Simulation summary

We ran r²SCAN with HSE06 band edges on H in an interstitial position in cubic Sr6ZrO8 in Fm-3m (in the growth limit that most favours this defect) and found that its formation energy with Fermi level at valence band top (charge +1) is -2.04 eV and its formation energy with Fermi level at valence band top (charge -1) is 5.36 eV.